Simulation summary

AlCrV₂O₆ (R3) was studied in r2SCAN+U, where its spontaneous polarization equals 110 μC/cm2 and its ferroelectric switching barrier (upper bound) equals 222 meV atom⁻¹.